First-principles data

r2SCAN+rVV10 predicts that the Y₂O₃ (110)/cubic BN (110) interface has a work of separation of 1.79 J/m², a shortest distance across of 1.48 Å and an interface dipole of -3.15 eV.

DFT (r2SCAN) gives BiScTaO₆ (P4₂nm, no. 102) a states at the Fermi level per eV per atom of its element (Bi 6s) of 0.43, a states at the Fermi level per eV per atom of its element (Bi 6p) of 0.018, a states at the Fermi level per eV per atom of its element (Sc 3d) of 0.053, a states at the Fermi level per eV per atom of its element (Ta 5d) of 0.14 and a states at the Fermi level per eV per atom of its element (O 2p) of 0.17.

mBEEF gives a (100)-oriented TiW₄ surface (I4/m, no. 87) (slab thickness = 10.6 Å) a work function of 4.4 eV.

r2SCAN+rVV10 predicts that Ca3AsBr3 (Pm-3m) has a vibrational free energy (50 K) of 24 meV/atom, a vibrational free energy (100 K) of 18 meV/atom, a vibrational free energy (200 K) of -7 meV/atom, a vibrational free energy (298 K) of -43 meV/atom, a vibrational free energy (600 K) of -198 meV/atom and a vibrational free energy (1000 K) of -463 meV/atom.

DFT (r2SCAN) gives SrPdCuZn₂ (Imm2, no. 44) a plasma frequency of 5.56 eV, a rms Fermi velocity of 7.26 ×10⁵ m/s, a resistivity times mean free path of 12.4 ×10⁻¹⁶ Ω m², a lowest plasma frequency of 4.47 eV, a highest plasma frequency of 6.07 eV and a resistivity times mean free path along best axis of 10.3 ×10⁻¹⁶ Ω m².

MACE-MPA-0 (machine-learned potential) predicts that ordered Sr₀.₅Ca₀.₅PdGa (P-3m1, no. 164) has a lowest optical phonon at the zone centre (negative if imaginary) of 62.12 cm⁻¹.

DFT (r2SCAN) predicts that Na₆ZnF₁₂ (R-3, no. 148) has a volume of 13 Å³/atom.

dielectric-dependent PBE0 gives amorphous La0.6Y0.4O1.5 on GaN (remark: a learned potential made the glass) a theoretical insulator gap of 5.299 eV.

PET-MAD-S 1.6 (machine-learned potential) predicts that Hf₃NbAl₂C₂ (P3m1, no. 156) (remark: without LO-TO splitting) has a highest zone-center phonon of 617 cm-1.

DFT (r2SCAN) gives triclinic KGdMo₂O₈ a rms displacement at 298 K (Mo, a) of 0.084 Å, a rms displacement at 298 K (Mo, b) of 0.090 Å, a rms displacement at 298 K (Mo, c) of 0.093 Å, a rms displacement at 298 K (O, a) of 0.110 Å, a rms displacement at 298 K (O, b) of 0.111 Å and a rms displacement at 298 K (O, c) of 0.117 Å.

rVV10 gives a cesium substitutional on potassium in a sheet of KOsOCl₄ (on 1 of 4 sublattice sites) a density of states within about 0.4 eV of the Fermi level of 0.580 states/eV per atom, a spin polarisation near the Fermi level of -24.64 % and a largest spin moment on one atom of 0.442 μB.

HSE06 + SOC gives the InₓAl₁₋ₓSb (x = 0.1875)/In₀.₀₆₂₅Ga₀.₉₃₇₅As₀.₁₈₇₅Sb₀.₈₁₂₅ interface, pseudomorphic on InAs(001) an electron barrier from the first layer into the second of -0.650 eV, a hole barrier from the first layer into the second of -0.201 eV, a theoretical first layer's gap of 1.271 eV and a theoretical second layer's gap of 0.419 eV.

r2SCAN+rVV10 with HSE06 band edges gives V on In's site in BiInS3 (Pnma) (in the growth that favours it most) a formation energy with Fermi level in mid gap of 0.52 eV.

DFT (r2SCAN) gives Rh2O3(II)-type In₂O₃ (under biaxial strain of +1.5% in the (010) plane) a theoretical band gap of 1.4 eV. In experiments on In2O3 (Ia-3), the optical gap is 3.75 eV (undoped).

r2SCAN+rVV10 gives Fd-3m Si(100) on Fm-3m RbBr(100) a work of separation of 0.26 J/m², a shortest distance across of 2.41 Å and an interface dipole of 1.37 eV.

rev-vdW-DF2 predicts that SbOBr₂I (C2/m, no. 12) has a formation energy of -0.7 eV/atom.

DFT (r2SCAN) gives a (114)-oriented Na₂BaO surface (I4/mmm, no. 139) a work function of 2.1 eV.

r2SCAN+U predicts that Sr7CaCo3Fe5O24 (Cm) has a field gradient Vzz (Ca) of 0.34 ×10²¹ V/m², a field gradient's asymmetry (Ca) of 0.03, a quadrupole coupling size (Ca) of 0.336 MHz and a highest NQR line (Ca) of 0.072 MHz.

DFT (r2SCAN) predicts that Ba₂Pd₃Cu (R-3m, no. 166) has a states at the Fermi level per eV per atom of its element (Ba 5d) of 0.55, a states at the Fermi level per eV per atom of its element (Pd 4d) of 0.16 and a states at the Fermi level per eV per atom of its element (Cu 3d) of 0.096.

DFT (r2SCAN) predicts that Ba₃Co(CN)₃ (P6₃/m, no. 176) has a rms displacement along one axis at 0 K (Ba) of 0.040 Å, a rms displacement along one axis at 0 K (Co) of 0.043 Å, a rms displacement along one axis at 0 K (C) of 0.058 Å and a rms displacement along one axis at 0 K (N) of 0.071 Å.

DFT (r2SCAN) gives Pd₈SbSe₂ (C2/m, no. 12) a unscreened plasma energy of free electrons of 3.15 eV, a least unscreened plasma energy over polarisations of 2.74 eV, a plasmonic quality −ε1/ε2 at 633 nm of 0.39, a sunlight absorbed by an opaque piece of 37 %, a daylight through a 10 nm film of 29 % and a width of hyperbolic range of 0.00 eV.

rev-vdW-DF2 predicts that ordered In₀.₅Al₀.₅Sb (R3m, no. 160) has a lowest optical phonon at the zone centre (negative if imaginary) of 39.05 cm⁻¹.

r2SCAN + SOC predicts that C₄H₆N₄O (P2₁/c, no. 14) has a valence spin splitting of 0.00 meV, a valence spin splitting coefficient α of 0.00 eV Å, a conduction spin splitting of 0.00 meV and a conduction spin splitting coefficient α of 0.00 eV Å.

DFT (r2SCAN) gives Y₂AgHg (Fm-3m, no. 225) a states at the Fermi level of 0.75 per eV per atom.

DFT (r2SCAN) predicts that ZnTeF₆ (R-3, no. 148) has an elastic constant (C11) of 38.4 GPa, an elastic constant (C12) of -7.0 GPa, an elastic constant (C13) of 20.1 GPa, an elastic constant (C33) of 65.1 GPa, an elastic constant (C44) of 34.1 GPa and an elastic constant (C14) of -15.6 GPa.

DFT (r2SCAN) gives Zr₃Ti₄ (P6₃/m, no. 176) a states at the Fermi level of 1.10 per eV per atom.

DFT (r2SCAN) gives ordered LiSrSb₀.₇₅As₀.₂₅ (Pmc2₁, no. 26) a density of 4.27 g/cm³, an energy above competing phases of 9 meV/atom and a cohesive energy of 3.15 eV/atom.

hybrid DFT (HSE06) gives CsMgScS₃ (Cmcm, no. 63) (temperature: 300) a lattice thermal conductivity in its best direction at 300 K by the Boltzmann equation in HSE06 of 3.08 W/(m K), a mean lattice thermal conductivity with one isotope of each element at 300 K by the Boltzmann equation in HSE06 of 2.08 W/(m K), a share of the heat-carrying phonons' scattering that is by four-phonon collisions at 300 K by the Boltzmann equation in HSE06 of 16.9 %, a free path beyond which half of the heat is carried at 300 K by the Boltzmann equation in HSE06 of 6.6 nm, a lattice thermal conductivity along a at 300 K by the Boltzmann equation in HSE06 of 3.08 W/(m K) and a lattice thermal conductivity along b at 300 K by the Boltzmann equation in HSE06 of 0.61 W/(m K).

r2SCAN+rVV10 gives Au2SnBi (R3m) a reflectance (450 nm) of 75 %, a reflectance (550 nm) of 78 %, a reflectance (633 nm) of 77 % and a reflectance (650 nm) of 77 %.

DFT (r2SCAN) predicts that BaAg₂MnS₄ (I222, no. 23) ([001], [100] shear strain component = +1.5%) has a theoretical band gap of 0.0 eV.

DFT (r2SCAN) gives RbYbP₄O₁₂ (P2₁/c, no. 14) an other spins edge below the valence band top of 0.21 eV and an other spins edge above the conduction band bottom of 5.11 eV.

DFT (r2SCAN) gives GeO₂ (C2, no. 5) an electron mass (at 11° from [10−1]) of 0.46 m_e and an electron mass (across that direction) of 0.51 m_e.